{"compound": "Y6SiTe5", "space_group": "C2/m, no. 12", "method": "r²SCAN+rVV10", "shear modulus [GPa]": 35.7, "Young's modulus [GPa]": 90.5, "Poisson ratio": 0.27, "density [g/cm³]": 5.83, "hydrostatic bulk modulus [GPa]": 64.5, "universal anisotropy index": 1.3}